Q: What does r²SCAN+D3(BJ) give for Ga3SeS2 in P-1?
A: The unit cell volume is 271.7 Å³ and the number of formula units Z is 2.

Task: estimate the GFN1-xTB (tight binding) result for orthorhombic niobium molybdenum tungsten selenide (NbMo2WSe8) in Pmm2, orthorhombic.
Answer: unit cell volume (12 atoms) 226.9 Å³ and volume per atom 18.91 Å³